DFT results

Q: What does r2SCAN meta-GGA give for Cu15InAl4 (No. 123)?
A: The energy above hull is 24 meV/atom, the cohesive energy is 3.90 eV/atom, the states at Fermi level is 0.24 per eV per atom, the unenhanced Sommerfeld coefficient is 11.2 mJ/(mol K²) and the density is 7.86 g/cm³.